Simulation summary

Rb2SiP2 (Ibam) by r2SCAN+rVV10 → magnetic moment per formula unit 0.00 μB
MnFePt2 (I-4m2) by GGA-PBE (remark: another spin order may be lower) → magnetic moment per formula unit 0.55 μB